Computed values

Task: estimate the r2SCAN meta-GGA result for neodymium nickel silicide (NdNi2Si2) (space group I4/mmm, No. 139).
Answer: neodymium 5d density of states at the Fermi energy per eV per neodymium atom 0.68, nickel 3d density of states at the Fermi energy per eV per nickel atom 0.74 and silicon 3p density of states at the Fermi energy per eV per silicon atom 0.33

Task: estimate the r2SCAN meta-GGA result for the In-Ga-Sn compound In3Ga8Sn3 (space group Immm, No. 71).
Answer: indium 5s density of states at the Fermi energy per eV per indium atom 0.13, indium 5p density of states at the Fermi energy per eV per indium atom 0.28, gallium 4s density of states at the Fermi energy per eV per gallium atom 0.10, gallium 4p density of states at the Fermi energy per eV per gallium atom 0.26, tin 5s density of states at the Fermi energy per eV per tin atom 0.090 and tin 5p density of states at the Fermi energy per eV per tin atom 0.38

Task: estimate the r2SCAN meta-GGA result for V6CN3 (space group R3, No. 146).
Answer: vanadium 3d density of states at the Fermi energy per eV per vanadium atom 0.66, carbon 2p density of states at the Fermi energy per eV per carbon atom 0.048 and nitrogen 2p density of states at the Fermi energy per eV per nitrogen atom 0.051

Task: estimate the r2SCAN meta-GGA result for the Ti-Cr-Rh compound Ti3CrRh2 (space group Cmmm, No. 65).
Answer: titanium 3d density of states at the Fermi energy per eV per titanium atom 0.31, chromium 3d density of states at the Fermi energy per eV per chromium atom 0.39 and rhodium 4d density of states at the Fermi energy per eV per rhodium atom 0.25